[DFT (r2SCAN)] ilmenite-type CaSnO3, Bi-on-Sn substitution, 1 out of 8: net spin moment of the cell = 1 μB, largest spin moment on one atom = 0.166 μB